Computed values

## InAlSb2 (space group P3m1)
SCAN results
mean atomic volume: 32 Å³/atom

## NbRu3Al2 (space group P4/mmm), 99Ru Mössbauer spectrum
DFT-r2SCAN results
average Mössbauer isomer shift (IS) referenced to ruthenium metal: -0.27 mm/s

## ordered Cs0.5Rb0.125K0.375I (space group R-3m)
r2SCAN+rVV10 results
K–I nearest-neighbor distance: 3.56 Å
Rb–I nearest-neighbor distance: 3.62 Å
Cs–I nearest-neighbor distance: 3.77 Å

## ZnCoF6 (space group R-3), at T = 600 K
r2SCAN+U results
phononic part of the thermal conductivity for heat flow along the crystallographic a axis: 2.5 W/(m·K)
phonon thermal conductivity along b: 2.5 W/(m·K)
phonon thermal conductivity parallel to c: 3.3 W/(m·K)

## amorphous Ni50B30Ta20
DFT-r2SCAN results
remark: a learned potential made the glass
volumetric mass density: 10.8 g/cc

## In3AlO6 (space group R-3), Al on In's site
r2SCAN with HSE06 band edges results
remark: further charges may be stable
(+/0) charge transition level above the VBM: 0.75 eV
(+/0) charge transition level below the CBM: 2.58 eV

## FeSeS (space group Pmn2_1)
DFT-r2SCAN results
C44: 129 GPa
C55: 127 GPa
C66: 90.3 GPa

## Rb3Pr3P4S16 (space group P-1), H_{i} defect
r2SCAN+rVV10 with HSE06 band edges results
ZPL energy for hole capture by the -1 charge state: 1.75 eV
lattice reorganization energy λ (h⁺ capture, initial q = -1): 1.34 eV